DFT results

ordered InAs0.25P0.75 [#121] | r2SCAN with spin-orbit coupling | valley splitting Δ_v of the valence band edge at the r²SCAN level: 0.000 meV
scheelite-type HfGeO4 (001) with a Cu (111) overlayer | r2SCAN+rVV10 with HSE06 band edges | electron barrier height: 1.66 eV
ordered Sc2Te2.5S0.5 [#12] | r2SCAN+rVV10 | nearest-neighbour Sc–S distance: 2.77 Å | nearest-neighbour Sc–Te distance: 2.80 Å
Cs2Na3AgF6 [#5] | PBEsol | G_Hill: 14.83 GPa | VRH-averaged elastic modulus E: 39.24 GPa | polycrystalline Poisson's ratio ν (Hill average): 0.323 | speed of sound (longitudinal, polycrystalline): 3.605 km s⁻¹ | speed of sound (shear waves, polycrystal): 1.843 km s⁻¹
Sc5Sn3S [#193] | r²SCAN | elastic tensor component C11: 183 GPa | elastic tensor component C12: 48.9 GPa | elastic tensor component C13: 37.2 GPa | elastic tensor component C33: 141 GPa | elastic tensor component C44: 55.2 GPa
Li6MgH8 [#225] | r²SCAN | ΔE_f: -0.41 eV per atom
SrBiCoRuO6 [#7] | r2SCAN+U | m_e* (DOS): 4.0 m₀ | electron effective density of states (Nc) at 300 K: 2e+20 per cm³ | splitting between the lowest CB and the next like-spin CB: 0.08 eV | effective mass (holes): 6.0 m₀ | hole DOS effective mass: 7.7 m₀ | N_v at 300 K: 5.3e+20 per cm³
Sr6YAl(BO3)6 [#148] | r²SCAN | net magnetization: 0.00 μ_B/atom
V2MoCr2 [R-3m] | r²SCAN | color coordinate L*: 82 | colour parameter a*: -1 | b* (CIELAB color): 2 | C* (CIELAB color): 2
LaRhPtSb2 [P4/nmm] | r²SCAN | Fermi-level DOS including spin-orbit effects: 0.42 per eV per atom
Rb4Co2S5 [#2] | r2SCAN+rVV10 | Rb 4p electron count per atom (filled states): 6.0 | Rb 4p-band center vs. VBM (occupied states): -10.87 eV | Co 3d electron count per atom (filled states): 7.4 | Co 3d-band center vs. VBM (occupied states): -3.04 eV | S 3p electron count per atom (filled states): 5.0 | S 3p-band center vs. VBM (occupied states): -2.23 eV
CaHgCl2 [R-3m] | RPA@r2SCAN | ΔE_f: -1.97 eV per atom
NbVB3 [#63] | r²SCAN | bare conduction-electron plasma energy E_p: 4.82 eV | unscreened plasma energy (minimum over polarisation directions): 4.32 eV | lowest plasmon frequency: 23.40 eV | Q_LSP (−ε′/ε″) at 633 nm: 0.09 | solar absorptivity of the opaque material: 38 % | visible light transmittance of a 10 nm film: 22 %
VCr2PtN [P4/mmm] | r²SCAN | normalized volume derivative of the magnetic moment, (V/M)(dM/dV): 1.34 | B: 208 GPa
ordered Hf0.25Zr0.75N [#166] | PBEsol | net magnetization: 0.00 μ_B/atom
Pd7AlGe2 [I4/mmm] | r²SCAN | N(E_F): 0.29 per eV per atom